{"formula": "La₂Cu₃Zn₂", "sg": "Cmcm, orthorhombic", "xc": "r²SCAN", "principal component of the electric field gradient at the zinc site [×10²¹ V/m²]": -2.97, "asymmetry parameter of the electric field gradient at Zn": 0.40, "magnitude of e²qQ/h at the Zn site [MHz]": 8.77, "highest NQR transition frequency for Zn [MHz]": 2.55}
{"formula": "RbLaPuBr6", "sg": "P-31c", "xc": "r2SCAN+rVV10", "nearest-neighbour bond length d(La–Br) [Å]": 2.96, "nearest-neighbour bond length d(Pu–Br) [Å]": 2.98, "nearest-neighbour bond length d(Rb–Br) [Å]": 3.38}
{"formula": "TiNbMo₆", "sg": "Amm2, orthorhombic", "xc": "r²SCAN", "minimum Mo–Mo interatomic distance [Å]": 2.73, "nearest-neighbour bond length d(Nb–Mo) [Å]": 2.73, "nearest-neighbour bond length d(Ti–Mo) [Å]": 2.73}
{"formula": "Sr₂IrInN", "sg": "P4/mmm, tetragonal", "xc": "r²SCAN", "Bader volume averaged over Sr sites [Å3]": 19.1, "Bader volume averaged over Ir sites [Å3]": 29.0, "Bader volume averaged over In sites [Å3]": 37.2, "Bader volume averaged over N sites [Å3]": 12.9}
{"formula": "SrCa₈Rh₂", "sg": "C2/m, monoclinic", "xc": "r²SCAN", "spectral reflectance R(λ) at 450 nm [%]": 49, "spectral reflectance R(λ) at 550 nm [%]": 53, "spectral reflectance R(λ) at 633 nm [%]": 57, "spectral reflectance R(λ) at 650 nm [%]": 59}
{"formula": "Cu2FeSiS4", "sg": "Pmn21", "case": "(120) surface, ending in CuS over FeS and CuS", "xc": "r²SCAN", "surface energy σ [J/m2]": 0.36}
{"formula": "Hf4Ni15Al", "sg": "P4/mmm", "xc": "r²SCAN", "principal component of the electric field gradient at the aluminum site [×10²¹ V/m²]": -0.16, "asymmetry parameter of the electric field gradient at Al": 0.00, "magnitude of e²qQ/h at the Al site [MHz]": 0.574, "highest NQR transition frequency for Al [MHz]": 0.172}
{"formula": "HfFeCo₂B", "sg": "P4/mmm, tetragonal", "xc": "r²SCAN", "calculated band gap including spin-orbit coupling [eV]": 0.00}
{"formula": "Cd₄Ta₂O₉", "sg": "P2₁/c, monoclinic", "xc": "r²SCAN", "mean atomic volume [A^3/atom]": 12.4}
{"formula": "Ba₂ZnH₆", "sg": "P3̄m1, trigonal", "xc": "r2SCAN+rVV10", "formation energy [eV atom⁻¹]": -0.49}
{"formula": "NbNi₄Rh", "sg": "F4̄3m, cubic", "xc": "r²SCAN", "Bader volume averaged over Nb sites [Å3]": 12.7, "Bader volume averaged over Ni sites [Å3]": 10.9, "Bader volume averaged over Rh sites [Å3]": 16.1}
{"formula": "Sr₇Mn₄O₁₅", "sg": "P2₁/c, monoclinic", "xc": "r2SCAN+U", "stiffness coefficient c44 [GPa]": 55.6, "stiffness coefficient c55 [GPa]": 70.5, "stiffness coefficient c66 [GPa]": 69.4, "stiffness coefficient c15 [GPa]": -13.9, "stiffness coefficient c25 [GPa]": -1.3, "stiffness coefficient c35 [GPa]": -23.1}
{"formula": "WNbMo4", "sg": "P-3m1", "xc": "HSE", "lowest q = 0 optical phonon frequency ν_opt (minus sign if imaginary) [cm⁻¹]": 172.6}
{"formula": "Y2Mn2Ga", "sg": "Cmmm", "xc": "MACE-MPA-0 (machine-learned potential)", "G_VRH [GPa]": 16.45, "polycrystalline Young's modulus (Hill) [GPa]": 45.28, "Poisson's ratio from the Hill-averaged bulk and shear moduli": 0.376, "longitudinal acoustic velocity (polycrystalline average) [km/s]": 3.766, "polycrystalline shear wave velocity [km/s]": 1.678, "Debye temperature derived from elastic moduli [K]": 206.6}
{"formula": "Hf₂ZrCo₄As₄", "sg": "Pm, monoclinic", "xc": "r²SCAN", "N(EF) [per eV per atom]": 0.33}
{"formula": "Mg₂Cd₃S₄Te", "sg": "R3m, rhombohedral", "case": "(112̄0) slab, thickness t = 4.2 Å", "xc": "r²SCAN", "surface energy σ [J/m2]": 0.37}
{"formula": "NiZr₂S₄", "sg": "Cm, monoclinic", "case": "at T = 600 K", "xc": "r²SCAN", "cubic anharmonic force as a percentage of the harmonic force at classical thermal displacements": 25, "percent 4-phonon contribution to τ⁻¹ of heat-carrying phonons": 8, "percentage contribution of tunneling to thermal conductivity": 3}
{"formula": "Cu₂AsTeSe₂", "sg": "Cmc2₁, orthorhombic", "xc": "r²SCAN", "imaginary part of the dielectric constant due to interband transitions at 3 eV": 9.9, "imaginary part of the dielectric constant due to interband transitions at 5 eV": 6.2}
{"formula": "NiB₃₁N₃₂", "sg": "C2, monoclinic", "xc": "r2SCAN+rVV10", "Js [T]": 0.00}
{"formula": "CaIrNi", "sg": "Imma, orthorhombic", "xc": "PBEsol+DMFT", "maximum PM-phase persistent d-shell moment [Bohr magnetons]": 0.149, "largest instantaneous d-shell magnetic moment [Bohr magnetons]": 0.994, "quasiparticle mass enhancement 1/Z": 1.356}
{"formula": "Sr₂YAlS₅", "sg": "Cmc2₁, orthorhombic", "xc": "r²SCAN", "longitudinal e_max [C/m²]": 0.13, "maximum longitudinal piezoelectric strain coefficient [pC/N]": 2.7, "largest shear piezoelectric strain coefficient [pC/N]": 6.6, "magnitude of the hydrostatic piezoelectric coefficient dh [pC/N]": 2.0, "largest longitudinal piezoelectric voltage constant [mV m/N]": 25.2, "highest thickness coupling coefficient k_t² [%]": 0.2}
{"formula": "CaPdAsO₆", "sg": "P312, trigonal", "xc": "r²SCAN", "magnetic moment per atom [Bohr magnetons per atom]": 0.11}
{"formula": "C₈H₈HoNO₉", "sg": "P1̄, triclinic", "xc": "r2SCAN+rVV10", "stiffness coefficient c24 [GPa]": 6.6, "stiffness coefficient c25 [GPa]": -0.2, "stiffness coefficient c26 [GPa]": -0.7, "stiffness coefficient c34 [GPa]": -18.6, "stiffness coefficient c35 [GPa]": 11.0, "stiffness coefficient c36 [GPa]": -5.3}
{"formula": "Re₂SeS₃", "sg": "P1̄, triclinic", "xc": "r2SCAN+rVV10", "Pugh's ratio B/G": 1.54, "longitudinal speed of sound [km/s]": 3.66, "transverse elastic wave velocity vt [km/s]": 2.16, "average elastic wave velocity vm [km/s]": 2.39, "T_Debye [K]": 266, "lower limit of lattice thermal conductivity [W/(m K)]": 0.62}
{"formula": "half-Heusler ErNiSb", "sg": "F4̄3m, cubic", "case": "at T = 600 K", "xc": "r²SCAN", "median heat-carrier MFP [nm]": 17, "median velocity of the phonons responsible for heat conduction [km/s]": 2.4, "median relaxation time of heat-carrying phonons [ps]": 7.8}
{"formula": "Ta4W", "sg": "I4/m", "xc": "r²SCAN", "mean atomic volume [A^3/atom]": 17.6}
{"formula": "Sr₃UN₄", "sg": "P2/c, monoclinic", "xc": "r²SCAN", "stiffness coefficient c44 [GPa]": 54.6, "stiffness coefficient c55 [GPa]": 60.8, "stiffness coefficient c66 [GPa]": 48.2, "stiffness coefficient c15 [GPa]": 19.9, "stiffness coefficient c25 [GPa]": -17.8, "stiffness coefficient c35 [GPa]": 7.9}
{"formula": "MnCo", "sg": "Pm-3m", "case": "(110) surface, ending in MnCo over MnCo", "xc": "r²SCAN", "outward relaxation of surface Mn atoms relative to the slab center [Å]": -0.05, "outward relaxation of surface Co atoms relative to the slab center [Å]": 0.07}
{"formula": "CrMn₃", "sg": "Pm3̄m, cubic", "xc": "GGA-PBEsol", "formation energy [eV atom⁻¹]": 0.08}
{"formula": "C₁₅H₂₃NO₅", "sg": "P1, triclinic", "xc": "r2SCAN+rVV10", "incompressibility [GPa]": 14}
{"formula": "BaCaS2O8", "sg": "R-3", "xc": "r²SCAN", "mean atomic volume [A^3/atom]": 13.9}
{"formula": "Na₄MnSbO₆", "sg": "P1, triclinic", "xc": "r2SCAN+U", "Curie temperature TC [K]": 2.6, "mean-field critical temperature [K]": 3.9, "Weiss constant θ [K]": 3.9, "total magnon bandwidth W_mag [meV]": 1.1, "spin wave stiffness D [meV Å²]": 1.8, "exchange stiffness constant [pJ/m]": 0.02}